Simulation summary

We ran r2SCAN+rVV10 on InNpBr4 (space group #15) and found that its magnetisation μ0M is 0.22 T.
When Sb5O7I (space group #190) is calculated with r2SCAN+rVV10, the electron density-of-states effective mass is 1.5 m0, the NC (300 K) is 4.5e+19 per cm³, the energy of the next conduction band above the lowest one is 0.23 eV, the mh* is 1.3 m0, the DOS effective mass m*_DOS (holes) is 2.9 m0 and the effective density of states at the valence band edge at 300 K is 1.2e+20 per cm³.
When MnP-type PtGe (space group Pnma) is calculated with DFT-r2SCAN, the vibrational free energy at 50 K is 25 meV per atom, the vibrational free energy at 100 K is 20 meV per atom, the vibrational free energy at 200 K is -4 meV per atom, the vibrational free energy at 298 K is -38 meV per atom, the vibrational free energy at 600 K is -188 meV per atom and the vibrational free energy at 1000 K is -446 meV per atom.
When Hg2PaF6 (space group #162) is calculated with DFT-r2SCAN, the real part of the dielectric constant at a wavelength of 633 nm is 2.2 and the imaginary part of the dielectric function at 633 nm is 0.16.
We ran r2SCAN+SOC on Fr2RbBr3 (space group #164) and found that its VB spin splitting is 0.00 meV, its VB spin-splitting coefficient α is 0.00 eV Å, its conduction-electron spin splitting is 0.00 meV and its k-linear conduction-band spin-splitting coefficient is 0.00 eV Å.
We ran DFT-r2SCAN on Er2Ge2O7 (space group #92) and found that its 11 component of the elastic stiffness tensor in Voigt notation is 282 GPa, its 12 component of the elastic stiffness tensor in Voigt notation is 95.4 GPa, its 13 component of the elastic stiffness tensor in Voigt notation is 89.2 GPa, its 33 component of the elastic stiffness tensor in Voigt notation is 297 GPa, its 44 component of the elastic stiffness tensor in Voigt notation is 47.9 GPa and its 66 component of the elastic stiffness tensor in Voigt notation is 59.3 GPa.
We ran r2SCAN+SOC on electrons in the conduction band of CrVO4-type InVO4 and found that its maximum PF/τ at 300 K is 11 ×10¹⁰ W/(m K² s), its maximum PF/τ at 600 K is 23 ×10¹⁰ W/(m K² s) and its maximum PF/τ at 900 K is 28 ×10¹⁰ W/(m K² s).
We ran DFT-HSE06 on ilmenite-type CdGeO3 and found that its computed energy band gap is 3.38 eV.
We ran DFT-r2SCAN on Ba3Zn8Al3 (space group #71) and found that its interband contribution to ε2 at 0.5 eV is 73, its interband contribution to ε2 at 0.75 eV is 47, its interband contribution to ε2 at 1 eV is 32, its interband contribution to ε2 at 1.25 eV is 30, its interband contribution to ε2 at 1.5 eV is 30 and its interband contribution to ε2 at 2 eV is 25.
We ran OFR2 on La2AsSe (space group #166) and found that its V/N is 28.1 Å3/atom.
When Cs2Cu3ZrF12 (space group #11) is calculated with DFT-r2SCAN, the formation energy relative to the convex hull is 0.0 meV per atom, the atomization energy per atom is 4.39 eV atom⁻¹ and the theoretical density is 4.54 g/cc.
When K2NaSbSe4 (space group I-42m) is calculated with r2SCAN+rVV10 shifted to the HSE06 gap, the static refractive index n(0) is 2.26, the optical permittivity ε_opt is 5.11, the refractive index at 589 nm is 2.45, the Δn(λ → ∞) is 0.072, the Δn at 589 nm is 0.104 and the threshold energy for direct absorption of 1 per micrometer is 2.83 eV.